At the r2SCAN+U level, BeO<sub>6</sub>Si<sub>2</sub>V (No. 15) shows an energy above hull of 40 meV/atom and a density of 3.36 g/cm³.
According to r2SCAN+rVV10, Pm<sub>2</sub>Rb<sub>2</sub>S<sub>6</sub>U (No. 12) (remark: 4f levels left out) has an energy above hull of 21 meV/atom, a density of 4.38 g/cm³ and a net moment without 4f moments of 0.00 μB per formula unit.
According to r²SCAN, CN<sub>2</sub>Na<sub>2</sub> (No. 12) has an energy above hull of 0.0 meV/atom, a cohesive energy of 4.45 eV/atom and a density of 2.24 g/cm³.
According to r²SCAN, BaCuF<sub>6</sub> (No. 2) has an energy above hull of 2 meV/atom, a cohesive energy of 3.87 eV/atom and a density of 4.86 g/cm³.
According to r²SCAN, AgIn<sub>2</sub>O<sub>6</sub>Sb (No. 146) has an energy above hull of 66 meV/atom, a cohesive energy of 4.19 eV/atom, a density of 7.07 g/cm³ and a formation energy with spin-orbit coupling of -1.458 eV/atom.
At the r2SCAN+rVV10 level, S<sub>3</sub>SbSc (No. 11) shows an energy above hull of 48 meV/atom, a cohesive energy of 4.47 eV/atom, a density of 3.76 g/cm³ and a formation energy with spin-orbit coupling of -1.214 eV/atom.
At the r2SCAN+U level, ScCrNbO6 (P-31c) shows an energy above hull of 104 meV/atom and a density of 4.76 g/cm³.
According to r²SCAN, O<sub>6</sub>TiY<sub>2</sub>Zn (No. 146) has an energy above hull of 67 meV/atom, a cohesive energy of 6.40 eV/atom and a density of 5.38 g/cm³.
At the r²SCAN level, AsCuSe<sub>3</sub>Sn (No. 11) shows an energy above hull of 125 meV/atom, a cohesive energy of 3.12 eV/atom, a density of 5.72 g/cm³ and a formation energy with spin-orbit coupling of -0.179 eV/atom.
According to r2SCAN+rVV10, Au<sub>2</sub>BaF<sub>12</sub> (No. 115) has an energy above hull of 20 meV/atom, a cohesive energy of 3.09 eV/atom, a density of 5.00 g/cm³ and a formation energy with spin-orbit coupling of -1.756 eV/atom.
According to r²SCAN, S<sub>4</sub>SrY<sub>2</sub> (No. 122) has an energy above hull of 80 meV/atom, a cohesive energy of 5.50 eV/atom and a density of 4.21 g/cm³. In the lab, S4SrY2 (Th3P4 type, I-43d) shows a density of 4.2 g/cm³ (pycnometer).
At the r²SCAN level, Ba<sub>4</sub>O<sub>12</sub>TiZr<sub>3</sub> (No. 107) shows an energy above hull of 10 meV/atom, a cohesive energy of 6.74 eV/atom and a density of 6.15 g/cm³.